First-principles data

Formula & Space group & Functional & Remark & Result \\
\hline
In$_{3}$Au$_{2}$Ca$_{3}$ & P$\bar{6}$2m, hexagonal & r²SCAN & - & reflectance (450 nm) 57 %; reflectance (550 nm) 62 %; reflectance (633 nm) 69 %; reflectance (650 nm) 70 % \\
SnY$_{4}$Te$_{4}$ & C2/m, monoclinic & r2SCAN+SOC & The undoped crystal's own electrons and holes change the coefficient by 10 μV/K or more up to 10²⁰ per cm³ at 300 K, up to 10²⁰ at 600 K and up to 10²⁰ at 900 K, and the second set's often at heavier doping and lower temperature too. Those values, of which some even have their sign reversed, hang on the overlap, and on giving electrons and holes the same relaxation time. r2SCAN can close a real gap. HSE06 gives these bands no gap & undoped Seebeck coefficient (best conducting, 300 K) -26 μV/K; undoped Seebeck coefficient (best conducting, 600 K) -34 μV/K; undoped Seebeck coefficient (best conducting, 900 K) -33 μV/K; undoped Seebeck coefficient (second, 300 K) -37 μV/K; undoped Seebeck coefficient (second, 600 K) -56 μV/K; undoped Seebeck coefficient (second, 900 K) -69 μV/K \\